With r²SCAN, we obtain for BaScGa2 (P4/mmm) a Drude plasma frequency of 4.52 eV, a square root of the mean-square Fermi velocity of 5.37 ×10⁵ m/s, an electrical resistivity times electron MFP of 14.2 ×10⁻¹⁶ Ω m², a lowest Drude plasma frequency of 3.13 eV, a largest principal plasma frequency of 5.08 eV and a ρ × λ (best axis) of 11.4 ×10⁻¹⁶ Ω m².
Calculations on EuYRh2B2N2 (P4mm) with r²SCAN yield a Drude plasma frequency of 3.42 eV, a square root of the mean-square Fermi velocity of 3.24 ×10⁵ m/s, an electrical resistivity times electron MFP of 18.2 ×10⁻¹⁶ Ω m², a lowest Drude plasma frequency of 2.25 eV, a largest principal plasma frequency of 3.87 eV and a ρ × λ (best axis) of 15.1 ×10⁻¹⁶ Ω m².
Calculations on Al3ZnPd (Cmce) with r²SCAN yield a Drude plasma frequency of 5.29 eV, a square root of the mean-square Fermi velocity of 7.96 ×10⁵ m/s, an electrical resistivity times electron MFP of 15.1 ×10⁻¹⁶ Ω m², a lowest Drude plasma frequency of 4.56 eV, a largest principal plasma frequency of 6.37 eV and a ρ × λ (best axis) of 11.1 ×10⁻¹⁶ Ω m².
With r²SCAN, we obtain for Zn3Sc (Cmcm) a Drude plasma frequency of 4.45 eV, a square root of the mean-square Fermi velocity of 5.46 ×10⁵ m/s, an electrical resistivity times electron MFP of 14.2 ×10⁻¹⁶ Ω m², a lowest Drude plasma frequency of 3.86 eV, a largest principal plasma frequency of 4.97 eV and a ρ × λ (best axis) of 11.5 ×10⁻¹⁶ Ω m².
With r²SCAN, we obtain for ZrNiBaS3 (Cmcm) a Drude plasma frequency of 0.51 eV, a square root of the mean-square Fermi velocity of 1.39 ×10⁵ m/s, an electrical resistivity times electron MFP of 288 ×10⁻¹⁶ Ω m², a lowest Drude plasma frequency of 0.22 eV, a largest principal plasma frequency of 0.68 eV and a ρ × λ (best axis) of 169 ×10⁻¹⁶ Ω m².
With r²SCAN, we obtain for V2Pd8Cu (Immm) a Drude plasma frequency of 1.68 eV, a square root of the mean-square Fermi velocity of 1.80 ×10⁵ m/s, an electrical resistivity times electron MFP of 34.6 ×10⁻¹⁶ Ω m², a lowest Drude plasma frequency of 1.57 eV, a largest principal plasma frequency of 1.84 eV and a ρ × λ (best axis) of 28.9 ×10⁻¹⁶ Ω m².
With r²SCAN, we obtain for Ga4RhCoY2 (Amm2) a Drude plasma frequency of 2.50 eV, a square root of the mean-square Fermi velocity of 2.52 ×10⁵ m/s, an electrical resistivity times electron MFP of 22.6 ×10⁻¹⁶ Ω m², a lowest Drude plasma frequency of 2.34 eV, a largest principal plasma frequency of 2.70 eV and a ρ × λ (best axis) of 18.8 ×10⁻¹⁶ Ω m².
Calculations on Al2AuIr2CrTi2 (P-4m2) with r²SCAN yield a Drude plasma frequency of 3.01 eV, a square root of the mean-square Fermi velocity of 3.30 ×10⁵ m/s, an electrical resistivity times electron MFP of 21.1 ×10⁻¹⁶ Ω m², a lowest Drude plasma frequency of 2.95 eV, a largest principal plasma frequency of 3.12 eV and a ρ × λ (best axis) of 18.5 ×10⁻¹⁶ Ω m².
Calculations on AlRuNiZr (F-43m) with r²SCAN yield a Drude plasma frequency of 4.07 eV, a square root of the mean-square Fermi velocity of 4.07 ×10⁵ m/s, an electrical resistivity times electron MFP of 13.0 ×10⁻¹⁶ Ω m² and a spin polarization of the current of 41 %.
With r²SCAN, we obtain for VFe2Ni (P4/mmm) a Drude plasma frequency of 4.25 eV, a square root of the mean-square Fermi velocity of 3.96 ×10⁵ m/s, an electrical resistivity times electron MFP of 11.9 ×10⁻¹⁶ Ω m², a lowest Drude plasma frequency of 4.14 eV, a largest principal plasma frequency of 4.30 eV and a ρ × λ (best axis) of 11.5 ×10⁻¹⁶ Ω m².
With r2SCAN+rVV10, we obtain for La4TeS3 (P63/mmc) a Drude plasma frequency of 2.63 eV, a square root of the mean-square Fermi velocity of 4.62 ×10⁵ m/s, an electrical resistivity times electron MFP of 35.1 ×10⁻¹⁶ Ω m², a lowest Drude plasma frequency of 0.94 eV, a largest principal plasma frequency of 3.15 eV and a ρ × λ (best axis) of 25.0 ×10⁻¹⁶ Ω m².
With r²SCAN, we obtain for CuNiAs (P4/nmm) a Drude plasma frequency of 5.53 eV, a square root of the mean-square Fermi velocity of 5.04 ×10⁵ m/s, an electrical resistivity times electron MFP of 8.40 ×10⁻¹⁶ Ω m², a lowest Drude plasma frequency of 5.25 eV, a largest principal plasma frequency of 5.66 eV and a ρ × λ (best axis) of 7.92 ×10⁻¹⁶ Ω m².
Calculations on AgRuSrP (P4/nmm) with r²SCAN yield a Drude plasma frequency of 3.69 eV, a square root of the mean-square Fermi velocity of 4.76 ×10⁵ m/s, an electrical resistivity times electron MFP of 20.1 ×10⁻¹⁶ Ω m², a lowest Drude plasma frequency of 2.38 eV, a largest principal plasma frequency of 4.20 eV and a ρ × λ (best axis) of 17.1 ×10⁻¹⁶ Ω m².
Calculations on Ni3Ta2Ge (P63/mmc) with r²SCAN yield a Drude plasma frequency of 3.20 eV, a square root of the mean-square Fermi velocity of 3.19 ×10⁵ m/s, an electrical resistivity times electron MFP of 16.4 ×10⁻¹⁶ Ω m², a lowest Drude plasma frequency of 2.80 eV, a largest principal plasma frequency of 3.89 eV and a ρ × λ (best axis) of 12.1 ×10⁻¹⁶ Ω m².
With r2SCAN+rVV10, we obtain for ZnLaSb (P3m1) a Drude plasma frequency of 0.70 eV, a square root of the mean-square Fermi velocity of 4.53 ×10⁵ m/s, an electrical resistivity times electron MFP of 513 ×10⁻¹⁶ Ω m², a lowest Drude plasma frequency of 0.36 eV, a largest principal plasma frequency of 0.82 eV and a ρ × λ (best axis) of 390 ×10⁻¹⁶ Ω m².
With r²SCAN, we obtain for AlZnAg2La4 (R-3m) a Drude plasma frequency of 3.15 eV, a square root of the mean-square Fermi velocity of 3.39 ×10⁵ m/s, an electrical resistivity times electron MFP of 19.2 ×10⁻¹⁶ Ω m², a lowest Drude plasma frequency of 3.13 eV, a largest principal plasma frequency of 3.15 eV and a ρ × λ (best axis) of 19.0 ×10⁻¹⁶ Ω m².
With r²SCAN, we obtain for Fe2Ac2Ge2C (C2/m) a Drude plasma frequency of 0.92 eV, a square root of the mean-square Fermi velocity of 2.61 ×10⁵ m/s, an electrical resistivity times electron MFP of 160 ×10⁻¹⁶ Ω m², a lowest Drude plasma frequency of 0.76 eV, a largest principal plasma frequency of 1.02 eV and a ρ × λ (best axis) of 136 ×10⁻¹⁶ Ω m².
With r²SCAN, we obtain for Al2Co3Si3 (P-1) a Drude plasma frequency of 2.33 eV, a square root of the mean-square Fermi velocity of 2.97 ×10⁵ m/s, an electrical resistivity times electron MFP of 33.4 ×10⁻¹⁶ Ω m², a lowest Drude plasma frequency of 2.07 eV, a largest principal plasma frequency of 2.66 eV and a ρ × λ (best axis) of 26.5 ×10⁻¹⁶ Ω m².
Calculations on Ta15Ba2O32 (R-3) with r²SCAN yield a Drude plasma frequency of 0.59 eV, a square root of the mean-square Fermi velocity of 0.79 ×10⁵ m/s, an electrical resistivity times electron MFP of 120 ×10⁻¹⁶ Ω m², a lowest Drude plasma frequency of 0.58 eV, a largest principal plasma frequency of 0.59 eV and a ρ × λ (best axis) of 120 ×10⁻¹⁶ Ω m².
Calculations on InBa3Si (C2/m) with r²SCAN yield a Drude plasma frequency of 2.07 eV, a square root of the mean-square Fermi velocity of 3.53 ×10⁵ m/s, an electrical resistivity times electron MFP of 46.7 ×10⁻¹⁶ Ω m², a lowest Drude plasma frequency of 0.77 eV, a largest principal plasma frequency of 3.31 eV and a ρ × λ (best axis) of 19.4 ×10⁻¹⁶ Ω m².
With r²SCAN, we obtain for In12CuCa4 (Im-3m) a Drude plasma frequency of 5.24 eV, a square root of the mean-square Fermi velocity of 7.71 ×10⁵ m/s and an electrical resistivity times electron MFP of 14.6 ×10⁻¹⁶ Ω m².
With r²SCAN, we obtain for PdGa6Ge2 (P-62m) a Drude plasma frequency of 6.09 eV, a square root of the mean-square Fermi velocity of 8.35 ×10⁵ m/s, an electrical resistivity times electron MFP of 11.9 ×10⁻¹⁶ Ω m², a lowest Drude plasma frequency of 5.68 eV, a largest principal plasma frequency of 6.83 eV and a ρ × λ (best axis) of 10.4 ×10⁻¹⁶ Ω m².
Calculations on Zr4FeS8 (C2/m) with r²SCAN yield a Drude plasma frequency of 1.81 eV, a square root of the mean-square Fermi velocity of 2.68 ×10⁵ m/s, an electrical resistivity times electron MFP of 44.4 ×10⁻¹⁶ Ω m², a lowest Drude plasma frequency of 1.17 eV, a largest principal plasma frequency of 2.24 eV and a ρ × λ (best axis) of 29.9 ×10⁻¹⁶ Ω m².
Calculations on Co6ScGe4 (P-6m2) with r²SCAN yield a Drude plasma frequency of 1.98 eV, a square root of the mean-square Fermi velocity of 1.84 ×10⁵ m/s, an electrical resistivity times electron MFP of 25.8 ×10⁻¹⁶ Ω m², a lowest Drude plasma frequency of 1.39 eV, a largest principal plasma frequency of 2.80 eV and a ρ × λ (best axis) of 14.2 ×10⁻¹⁶ Ω m².